Calculated properties

| Formula | Symmetry | Theory | Remark | Result |
|---|---|---|---|---|
| Ba6PtAg | Amm2, orthorhombic | DFT-HSE06 | - | cell volume (Z = 2) 788.8 Å³ |
| NaSrP | P-62m, hexagonal | DFT-r2SCAN | - | volume of the conventional unit cell 228.2 Å³; number of formula units Z 3 |
| Pt3Hg | Pm-3m, cubic | PET-MAD-S 1.6 (machine-learned potential) | - | conventional cell volume (Z = 1) 65.92 Å³; volume per atom 16.48 Å³ |
| Zn2TeS | P4/mmm | PET-OMAD-S (machine-learned potential) | - | unit cell volume (4 atoms) 78.11 Å³; volume per atom 19.53 Å³ |
| ordered In0.75Ga0.25Sb | P-43m, cubic | DFT-PBE | - | unit cell volume 282.5 Å³; number of atoms in the cell 8; volume per atom 35.31 Å³ |
| Ca2AuZn3Ge4 | P-4m2, tetragonal | DFT-r2SCAN | - | volume of the unit cell 194.1 Å³; number of atoms in the cell 10; volume per atom 19.41 Å³ |
| Bi2SiO5 | Cmc2_1, orthorhombic | DFT-r2SCAN | - | volume of the conventional unit cell (32 atoms) 446.7 Å³ |
| Nb2C | P-3m1, trigonal | SevenNet-l3i5 (machine-learned potential) | - | unit cell volume (Z = 1) 42.93 Å³; volume per atom 14.31 Å³ |
| Cs2SrGe2Se4 | C2/m, monoclinic | DFT-PBEsol | - | cell volume (Z = 2) 561.0 Å³ |
| InHClF | Pmmm | DFT-PBE | - | unit-cell volume 81.61 Å³; number of atoms in the cell 4; volume per atom 20.40 Å³ |
| Pt4Ni3Ga | I4/mmm | DFT-r2SCAN | doubtful | unit-cell volume 215.0 Å³; number of atoms in the cell 16 |
| B6NP5 | Pmm2, orthorhombic | DFT-PBEsol | - | conventional cell volume (Z = 1) 126.7 Å³ |
| CaHgP | P-62m, hexagonal | DFT-PBE | - | conventional cell volume (9 atoms) 208.6 Å³ |
| tetragonal TbPO4 | - | vdW-DF2 | - | volume of the conventional unit cell (Z = 4) 308.2 Å³ |
| Ga2AlAs3 | P3m1, trigonal | DFT-PBE | - | unit cell volume 143.1 Å³; number of formula units Z 1; volume per atom 23.85 Å³ |
| SiO2 | Imma | PET-MAD-S 1.6 (machine-learned potential) | - | cell volume V 269.7 Å³; number of atoms in the cell 24 |
| Al2O3 | R-3, rhombohedral | rigid-ion Morse (force field) | - | unit cell volume (hexagonal axes) 258.8 Å³; number of atoms in the cell 30 |
| half-Heusler LiMnAs | - | DFT-r2SCAN | - | cell volume (Z = 4) 216.2 Å³; volume per atom 18.02 Å³ |
| Pb2TeO5 | C2/c, monoclinic | SevenNet-0 (machine-learned potential) | - | volume of the conventional unit cell (Z = 4) 495.2 Å³; volume per atom 15.48 Å³ |
| Mg3Rh4In | R-3m | DFT-r2SCAN | - | volume of the unit cell (hexagonal axes, Z = 3) 364.8 Å³ |
| InGaS2 | R3m, rhombohedral | r2SCAN+D3(BJ) | - | unit cell volume (hexagonal axes) 285.0 Å³; number of formula units Z 3 |
| wurtzite CdSe | P63mc | HSE06+D3 | - | cell volume 110.9 Å³; number of formula units Z 2 |
| ScNiGe | Pnma, orthorhombic | DFT-r2SCAN | - | unit cell volume (12 atoms) 184.8 Å³; volume per atom 15.40 Å³ |
| YZrIrO6 | P2/c | DFT-r2SCAN | - | cell volume (36 atoms) 429.1 Å³ |